Calculated properties

PET-OMat-S (machine-learned potential) run on Li2TaNbO6 (R3) finished: unit-cell volume (hexagonal axes, 30 atoms) = 328.0 Å³
r²SCAN run on delafossite cuprous aluminate (R-3m) finished: volume of the conventional unit cell (hexagonal axes) = 118.6 Å³, number of atoms in the cell = 12